DFT results

crystal	symmetry	case	functional	remark	result
La4Co3O10	P21/c	-	HSE	-	calculated bandgap Eg for a single spin orientation 2.75 eV
a-Ga0.9Hf0.1O1.55/GaN stack	-	-	r2SCAN with hybrid band edges	a learned potential made the glass	ΔEv (barrier for holes from GaN into Ga0.9Hf0.1O1.55) 1.16 eV
Ir(001)/IrO2(101)	-	-	r2SCAN+rVV10	-	work of separation W_sep 3.45 J/m²; Wad (capped at 2γ_metal) 3.45 J/m²; Young–Dupré contact angle 92 deg; interface distance d_int 1.61 Å
AlPS4	P-42c	-	r2SCAN+rVV10 and r2SCAN	signs depend on the cell's orientation	piezoelectric stress constant (e14) 0.00 C/m²; piezoelectric stress constant (e36) -0.03 C/m²
LiNO3	R-3c	+0.5% uniaxial strain along [1-100]	GGA-PBEsol	doubtful	harmonic mean of the directional hole effective masses 3.510 mₑ
BaAl2Se4	Cccm	at 600 K	r2SCAN+rVV10	-	lattice thermal conductivity along the a axis 2.2 W/m-K; lattice contribution to the b-axis thermal conductivity 1.0 W/m-K; c-axis phonon thermal conductivity kph 0.84 W/m-K
Eu2(CO3)3	C2	-	r²SCAN	-	elastic stiffness C11 83.1 GPa; elastic stiffness C12 16.9 GPa; elastic stiffness C13 55.9 GPa; elastic stiffness C22 118 GPa; elastic stiffness C23 22.8 GPa; elastic stiffness C33 99.6 GPa
K2PtS2	Immm	temperature: 600, bands: hse06, carriers: electrons, doping: 19	perturbation theory (r2SCAN)	-	electronic contribution to the dielectric constant as entered in AMSET 5.0
SrAl4Sb2O12	I4/m	-	r²SCAN	-	average QTAIM charge of Sr 1.73 e; average QTAIM charge of Al 2.59 e; average QTAIM charge of Sb 3.09 e; average QTAIM charge of O -1.52 e
IrCdTlH6	P312	-	r²SCAN	-	unsigned quadrupole coupling constant (QCC) of H 0.087 MHz; highest pure quadrupole resonance frequency of hydrogen 0.069 MHz
SrCa3IrO6	C2	-	r²SCAN	-	electron effective mass along a direction 5° from [001] 4.8 mₑ; effective mass of conduction electrons along a direction inclined 5° to the reciprocal lattice vector a* 30 mₑ
Zn3HgS3Te	Pmm2	-	r²SCAN	-	formation energy from the elements -0.68 eV per atom
ZrTiGe(001) slab	I4/mmm	7.4 Å thick film	GGA-PBEsol	-	electronic density of states near the Fermi level (within about 0.2 eV) 1.228 states/eV per atom
HgCdSTe	R3m	-	r2SCAN+D3(BJ)	doubtful: it includes the strain energy of another functional's geometry	formation energy from the elements -0.36 eV per atom
LaY7O12	C2/c	N on O's site, site 8f at 0.11 0.13 0.76, in the growth that favours it most	r2SCAN with HSE06 band edges	-	charge-state +3 formation energy (EF at the VB maximum) -2.51 eV; charge-state +2 formation energy (EF at the VB maximum) -1.32 eV; charge-state 0 formation energy (EF at the VB maximum) 1.93 eV; charge-state -1 formation energy (EF at the VB maximum) 4.35 eV
Na2Al2O(BO3)2	P-31c	-	r²SCAN	-	electronic band gap at the r2SCAN level without SOC 5.03 eV
BeAl2Po4	I-4	-	r2SCAN+rVV10	-	occupation n_3p per Al atom 1.8; aluminum 3p band centre (filled states only, valence band top at zero) -4.11 eV; occupation n_6p per Po atom 4.2; polonium 6p band centre (filled states only, valence band top at zero) -2.49 eV
rhombohedral LaAlO3	R-3c	Sn substituting for Al, 1 in 8	r2SCAN+D3(BJ)	-	energy of substitution 7.63 eV
BaZnS2(101) slab	Pnma	outermost layer Ba, subsurface Zn, from the bulk band edges	r2SCAN+rVV10	-	E_vac − E_CBM 2.70 eV
Fr4CrS4	P42/nmc	-	r2SCAN+rVV10	-	calculated band gap 1.23 eV
ZnSe2O5	Pbcn	In-for-Zn substitution, host decomposition products as atomic reservoirs	r2SCAN with HSE06 band edges	further charges may be stable	charge-state +1 formation energy (EF at the VB maximum) -1.46 eV
In3AsSe2S	Pmn21	-	HSE	-	calculated minimum direct band gap 1.00 eV; calculated SOC-corrected band gap 1.01 eV
AuTaS2	P63/mmc	-	r²SCAN	-	formation energy from the elements -0.90 eV per atom
Ba2NBr	R-3m	-	GGA-PBEsol	-	atomic volume 28.2 Å^3/atom